Calculated properties

r2SCAN+rVV10 predicts that La2Y2O (P4/mmm) has an interband ε2 (3 eV) of 8.6 and an interband ε2 (5 eV) of 3.9.
r²SCAN gives Au2ZnSb (R-3m) an interband ε2 (0.5 eV) of 65, an interband ε2 (0.75 eV) of 53, an interband ε2 (1 eV) of 48, an interband ε2 (1.25 eV) of 40, an interband ε2 (1.5 eV) of 30 and an interband ε2 (2 eV) of 20.
r²SCAN gives Ru2GaGe (Fm-3m) an interband ε2 (0.5 eV) of 19, an interband ε2 (0.75 eV) of 5.7, an interband ε2 (1 eV) of 2.8, an interband ε2 (1.25 eV) of 1.8, an interband ε2 (1.5 eV) of 2.2 and an interband ε2 (2 eV) of 7.8.
r²SCAN predicts that Ga₄Ru₅Ta (P4/mmm) has an interband ε2 (0.5 eV) of 61, an interband ε2 (0.75 eV) of 32, an interband ε2 (1 eV) of 13, an interband ε2 (1.25 eV) of 8.2, an interband ε2 (1.5 eV) of 8.8 and an interband ε2 (2 eV) of 17.
r2SCAN+rVV10 predicts that Ca₂Sb₄Sn (P4̄m2) has an interband ε2 (3 eV) of 20 and an interband ε2 (5 eV) of 7.4.
r2SCAN+rVV10 predicts that GeNiSr₂ (R3m) has an interband ε2 (3 eV) of 3.9 and an interband ε2 (5 eV) of 3.5.
r²SCAN gives Li₂P₂Pt (P4/mbm) an interband ε2 (3 eV) of 5.4 and an interband ε2 (5 eV) of 9.6.
r²SCAN gives Fe₄InY (F4̄3m) an interband ε2 (3 eV) of 13 and an interband ε2 (5 eV) of 9.3.
r²SCAN gives Ca2PtZn2 (C2/m) an interband ε2 (3 eV) of 7.4 and an interband ε2 (5 eV) of 3.9.
r²SCAN predicts that Sr2Rh5As4 (Fmmm) has an interband ε2 (3 eV) of 11 and an interband ε2 (5 eV) of 5.1.
r²SCAN predicts that BaSiZn (P6̄m2) has an interband ε2 (0.5 eV) of 3.8, an interband ε2 (0.75 eV) of 0.22, an interband ε2 (1 eV) of 7.8, an interband ε2 (1.25 eV) of 33, an interband ε2 (1.5 eV) of 21 and an interband ε2 (2 eV) of 9.4.
r²SCAN gives AuMoPt₂ (P4/mmm) an interband ε2 (3 eV) of 17 and an interband ε2 (5 eV) of 8.1.
r²SCAN predicts that AlTiZn (P6̄m2) has an interband ε2 (3 eV) of 13 and an interband ε2 (5 eV) of 20.
r²SCAN gives LaPd₂Sn (P6₃/mmc) an interband ε2 (3 eV) of 11 and an interband ε2 (5 eV) of 8.0.
r²SCAN gives LaMg11Cu (C2/m) an interband ε2 (0.5 eV) of 109, an interband ε2 (0.75 eV) of 72, an interband ε2 (1 eV) of 52, an interband ε2 (1.25 eV) of 46, an interband ε2 (1.5 eV) of 40 and an interband ε2 (2 eV) of 17.
r²SCAN predicts that Ge₂Ni₂Th (I4/mmm) has an interband ε2 (0.5 eV) of 32, an interband ε2 (0.75 eV) of 21, an interband ε2 (1 eV) of 14, an interband ε2 (1.25 eV) of 11, an interband ε2 (1.5 eV) of 15 and an interband ε2 (2 eV) of 15.